Task: estimate the r²SCAN result for triclinic Cu<sub>2</sub>ZnTcO<sub>6</sub> (space group P-1).
Answer: unit-cell volume 215.8 Å³ and number of formula units Z 2

Q: What does r²SCAN give for rhombohedral Al<sub>5</sub>N<sub>4</sub>As (space group R-3m)?
A: The volume of the conventional unit cell (hexagonal axes, 30 atoms) is 307.4 Å³.